Simulation summary

When Y2RhZn3 (Cm) is calculated with DFT (r2SCAN), the second-order elastic constant C$_{46}$ is 13.7 GPa.